## Cr₅B₂As [I4/mcm], u: 6.7, j: 0.76, double counting: fixed, bands: r2scan, kelvin: 600
r²SCAN+DMFT at 600 K with U = 6.7 eV, J = 0.76 eV and a fixed double counting, paramagnetic results
computed paramagnetic-phase band gap from dynamical mean-field theory: 0.0 eV
DMFT long-time local moment along one axis in the paramagnetic state, maximum over sites: 0.72 μB
largest instantaneous local magnetic moment along one axis from DMFT: 2.17 μB

## NbCr₂C₂ [R3̄m], double counting: fixed, bands: pbesol, kelvin: 600
PBEsol+DMFT at 600 K with a fixed double counting, paramagnetic results
computed paramagnetic-phase band gap from dynamical mean-field theory: 0.0 eV
mass renormalisation factor within DMFT: 2.25
DMFT-calculated electronic heat capacity coefficient per f.u.: 29.8 mJ/(mol K²)
DMFT long-time local moment along one axis in the paramagnetic state, maximum over sites: 1.11 μB
largest instantaneous local magnetic moment along one axis from DMFT: 2.28 μB

## Fe₂RhPdAl₄ [R3̄m], double counting: fixed, bands: pbesol, kelvin: 600
PBEsol+DMFT at 600 K with a fixed double counting, paramagnetic results
computed paramagnetic-phase band gap from dynamical mean-field theory: 0.0 eV
mass renormalisation factor within DMFT: 1.51
DMFT-calculated electronic heat capacity coefficient per f.u.: 7.9 mJ/(mol K²)
DMFT long-time local moment along one axis in the paramagnetic state, maximum over sites: 0.30 μB
largest instantaneous local magnetic moment along one axis from DMFT: 1.67 μB

## FePtBe₂ [I4/mmm], double counting: fixed, bands: pbesol, kelvin: 600
PBEsol+DMFT at 600 K with a fixed double counting, paramagnetic results
computed paramagnetic-phase band gap from dynamical mean-field theory: 0.0 eV
mass renormalisation factor within DMFT: 2.70
DMFT-calculated electronic heat capacity coefficient per f.u.: 31.5 mJ/(mol K²)
DMFT long-time local moment along one axis in the paramagnetic state, maximum over sites: 1.40 μB
largest instantaneous local magnetic moment along one axis from DMFT: 2.01 μB

## Rh3V2O10 [P21/c], double counting: following, bands: r2scan, kelvin: 600
r²SCAN+DMFT at 600 K, paramagnetic results
computed paramagnetic-phase band gap from dynamical mean-field theory: 0.0 eV
DMFT-calculated electronic heat capacity coefficient per f.u.: 14.6 mJ/(mol K²)

## Co3Ni4 [Cmcm]
r²SCAN+DMFT at 600 K with a fixed double counting, paramagnetic results
computed paramagnetic-phase band gap from dynamical mean-field theory: 0.0 eV

## Rh₅V₃O₁₆ [Cmmm], double counting: following, bands: pbesol, kelvin: 600
PBEsol+DMFT at 600 K, paramagnetic results
computed paramagnetic-phase band gap from dynamical mean-field theory: 0.0 eV
DMFT long-time local moment along one axis in the paramagnetic state, maximum over sites: 0.25 μB
largest instantaneous local magnetic moment along one axis from DMFT: 1.37 μB

## K₇Ti₇SbTe₁₃ [R3], double counting: fixed, bands: r2scan, kelvin: 600
r²SCAN+DMFT at 600 K with a fixed double counting, paramagnetic results
computed paramagnetic-phase band gap from dynamical mean-field theory: 0.0 eV
DMFT long-time local moment along one axis in the paramagnetic state, maximum over sites: 0.86 μB
largest instantaneous local magnetic moment along one axis from DMFT: 1.60 μB